Simulation summary

1. silver manganese fluoride (AgMnF₃) [No. 167], start: r²SCAN: G0W0 from r2SCAN band gap by G0W0 from r2SCAN 3.45 eV, least direct gap within one spin by G0W0 from r2SCAN 3.55 eV, splitting of the conduction edge between the spins by G0W0 from r2SCAN 0.00 eV, splitting of the valence edge between the spins by G0W0 from r2SCAN 0.00 eV
2. calcite-type FeBO₃, start: r²SCAN: G0W0 from r2SCAN band gap by G0W0 from r2SCAN 3.26 eV, least direct gap within one spin by G0W0 from r2SCAN 3.27 eV, splitting of the conduction edge between the spins by G0W0 from r2SCAN 0.00 eV, splitting of the valence edge between the spins by G0W0 from r2SCAN 0.00 eV